Y₅Mn₂Te₂ (Cmcm, no. 63)
functional: r2SCAN+rVV10
energy above hull: 15 meV/atom
cohesive energy: 4.47 eV/atom
states at Fermi level: 0.51 per eV per atom
unenhanced Sommerfeld coefficient: 10.89 mJ/(mol K²)
density: 5.67 g/cm³
formation energy with spin-orbit coupling: -0.726 eV/atom

CrRhGeO₆ (P4₂nm, no. 102)
functional: r2SCAN+U
energy above hull: 31 meV/atom
states at Fermi level: 0.08 per eV per atom
unenhanced Sommerfeld coefficient: 1.62 mJ/(mol K²)
density: 6.10 g/cm³